- Pd7AuGa2 [I4/mmm]: r2SCAN meta-GGA closest Pd–Ga contact distance 2.48 Å, closest Pd–Au contact distance 2.82 Å, distance between nearest palladium atoms 2.82 Å
- Ta6Zn7 [R-3m]: r2SCAN meta-GGA distance between nearest zinc atoms 2.47 Å, distance between nearest tantalum atoms 2.49 Å, closest Ta–Zn contact distance 2.80 Å